Simulation summary

At the PBE level, B1 strontium oxide shows a unit cell volume of 141.0 Å³ and a number of formula units Z of 4.